Formula & Space group & Theory & Result \\
\hline
ZrV$_{2}$H$_{4}$ & I4$_{1}$/a & r2SCAN & volume of the unit cell 232.7 Å³; number of formula units Z 4 \\
SnSiGeO$_{6}$ & P2 & PBE & volume of the unit cell (9 atoms) 158.9 Å³ \\